Simulation summary

| formula | space group | case | theory | remark | result |
|---|---|---|---|---|---|
| iridium boride (Ir2B) | Fdd2, No. 43 | - | r²SCAN | - | unscreened free-carrier plasma energy ħω_p 3.03 eV; minimum unscreened plasma energy over polarizations 2.76 eV; localized surface plasmon resonance quality factor −ε1/ε2 at 633 nm 0.00; opaque-surface solar absorptance α_sol 38 %; VLT (10 nm film) 20 %; width of the photon-energy range with hyperbolic dispersion 0.00 eV |
| thallium calcium molybdenum chloride (TlCaMoCl6) | P-31c, No. 163 | - | r²SCAN+U+rVV10 | - | effective mass of conduction electrons within the a–b plane 4.2 m_0; conduction-band effective mass along c 5.4 m_0 |
| intermetallic Sc3Pd3Al2 | P63/mcm, No. 193 | - | r²SCAN | - | interband ε2 at 0.5 eV 74; interband ε2 at 0.75 eV 54; interband ε2 at 1 eV 38; interband ε2 at 1.25 eV 27; interband ε2 at 1.5 eV 24; interband ε2 at 2 eV 16 |
| MgCd2Te3 | Cc | -0.5% uniaxial strain along [010] | GGA-PBEsol | - | hole effective mass (harmonic mean over directions) 0.280 m_0; energy relative to the unstrained structure 0.122 meV per atom; uniaxial stress (tension positive) -0.190 GPa |
| Nb3O7Cl | Pnma, No. 62 | - | r²SCAN | - | splitting of the top two valence bands 0.00 eV |
| CoTiTa2O8 | C2/m | - | r²SCAN+U | - | net spin moment 0.00 μ_B/atom |
| strontium lanthanum tin oxide (SrLa2SnO6) | R-3, No. 148 | -4.5% [11-20] uniaxial strain | HSE06+BSE | doubtful | binding energy of the lowest Q = 0 exciton 0.682 eV; photon energy of the first optically allowed exciton resonance 5.332 eV; refractive index at 589 nm including excitonic effects 2.095 |
| La2PdAg | P21/m | - | r²SCAN | - | width of the photon-energy range with hyperbolic dispersion 0.00 eV; average imaginary part of the interband relative permittivity (800–2500 nm) 30 |
| strontium manganese phosphide (SrMn2P4) | I4/mmm, No. 139 | - | r²SCAN | - | ωp 1.33 eV; RMS Fermi velocity 1.86 ×10⁵ m/s; ρλ 57.5 ×10⁻¹⁶ Ω m²; ωp,min 0.97 eV; ωp,max 1.47 eV; product of resistivity and electron mean free path along the most favourable axis 48.8 ×10⁻¹⁶ Ω m² |
| PbGe2SSe2 | Imm2, No. 44 | at a pressure of 6 GPa | r²SCAN | - | a 3.890 Å; unit cell dimension b 5.614 Å; c-axis lattice parameter 12.13 Å; D_calc 6.799 g/cm^3; average nearest-neighbor distance 2.663 Å; smallest first-neighbour distance of sulfur 2.721 Å |
| Ba3Y2O6 | I4/mmm | (101) surface, ending in O over Y, from the bulk band edges | HSE | - | surface IP 4.60 eV |
| orthorhombic manganese germanium nitride | - | - | r²SCAN | - | enthalpy of formation -0.40 eV/atom |